CuPt3O6 in Cmmm / r2SCAN+U / spin polarization at E_F: -47 %